Simulation summary

compound, symmetry, theory, result
Ag3Cu3Sn2, Pmm2, AM05, unit cell volume 130.9 Å³; number of atoms in the cell 8; volume per atom 16.36 Å³
Mg16InAl12, I-43m, DFT-r2SCAN, unit-cell volume (Z = 2) 1148 Å³
CsNaS, P-6m2, r2SCAN+D3(BJ), unit cell volume (Z = 1) 95.26 Å³
MgSnPbTe3, Imm2, DFT-r2SCAN, cell volume V (Z = 2) 377.0 Å³
NiPd3P2, Ibam, DFT-r2SCAN, unit cell volume (Z = 4) 337.9 Å³
NdSmGeBr2, P3m1, r2SCAN+rVV10, volume of the unit cell 153.8 Å³; number of atoms in the cell 5
Ba2Zr3O8, C2/m, DFT-r2SCAN, cell volume 433.4 Å³; number of atoms in the cell 26
ε-diiron nitride, -, DFT-r2SCAN, cell volume V 90.81 Å³; number of atoms in the cell 9
BaFeCO2, P4/mmm, vdW-DF-C09, cell volume (5 atoms) 62.13 Å³
r-TiAl2, -, DFT-r2SCAN, cell volume 376.6 Å³; number of atoms in the cell 24
MnFe3Co2Ni4, Pmm2, PET-OMat-S (machine-learned potential), cell volume 110.5 Å³; number of atoms in the cell 10
KCa7, Fm-3m, DFT-r2SCAN, volume of the unit cell 1454 Å³; number of formula units Z 4
Ga2Se2S, R3m, r2SCAN+rVV10, cell volume (hexagonal axes) 330.7 Å³; number of formula units Z 3
SrCaZr2O6, Imm2, DFT-PBE, unit cell volume 275.0 Å³; number of atoms in the cell 20
CaAlAsO, P63mc, TPSSh, conventional cell volume 149.7 Å³; number of atoms in the cell 8
SrPbTi2O6, I-42m, SevenNet-l3i5 (machine-learned potential), unit-cell volume (Z = 2) 247.3 Å³; volume per atom 12.36 Å³
Ga2Al2N3Sb, Cmm2, DFT-r2SCAN, unit cell volume 233.0 Å³; number of formula units Z 2
KAg3Mn(CN)6, P312, DFT-r2SCAN, unit cell volume (17 atoms) 324.7 Å³
zinc(II) oxide, P4_2/mnm, PBEsol+D3(BJ), unit cell volume (8 atoms) 96.95 Å³
sodium hydroxide, R3m, r2SCAN+D4, unit cell volume (hexagonal axes) 86.53 Å³; number of formula units Z 3
TaOTe, Pmn2_1, DFT-PBEsol, cell volume V (6 atoms) 105.8 Å³
tricesium hexafluoroaluminate, I4/m, DFT-HSE06, unit cell volume 406.0 Å³; number of atoms in the cell 20
simple cubic tin, -, GFN1-xTB (tight binding), cell volume V (1 atom) 24.38 Å³
Zn6PAs3, R-3m, PET-MAD-S 1.6 (machine-learned potential), cell volume V (hexagonal axes) 585.0 Å³; number of formula units Z 3